| formula | symmetry | system | functional | electronic density of states near the Fermi level (within about 0.4 eV) [states/eV per atom] | DOS spin polarization near E_F [%] | largest local magnetic moment (spin contribution) [μB] |
|---|---|---|---|---|---|---|
| IrCo6Pt | P-6m2 | neutral Pt-on-Co antisite (site 1 of 2), 24-atom cell | hybrid DFT (HSE06) | 0.310 | -36.34 | 2.239 |